The H interstitial in orthorhombic YCo2Al in Pmma was studied in r²SCAN, where its binding energy for single-H insertion equals 0.26 eV, its lattice volume expansion due to a single hydrogen interstitial equals 1.6 Å3, its total magnetic moment of the cell with one extra H atom relative to the pristine cell equals -1.47 Bohr magnetons and its total moment difference M_tot(host) − M_tot(host + one H atom) equals 1.47 Bohr magnetons. Within r²SCAN, the H interstitial in cubic Ti7TaC8 in Fm-3m (remark: in a cell of 16 atoms) is found to have a binding energy for single-H insertion of -1.13 eV and a lattice volume expansion due to a single hydrogen interstitial of 2.6 Å3. Within r²SCAN, the H interstitial in cubic ordered NiGa0.5Al0.5 in Fm-3m (remark: in a cell of 16 atoms) is found to have a binding energy for single-H insertion of -0.90 eV and a lattice volume expansion due to a single hydrogen interstitial of 3.8 Å3. Within r²SCAN, the H interstitial in hexagonal RuO3 in P6322 is found to have a binding energy for single-H insertion of 1.82 eV, a lattice volume expansion due to a single hydrogen interstitial of 2.2 Å3 and a total magnetic moment of the cell with one extra H atom relative to the pristine cell of 0.00 Bohr magnetons.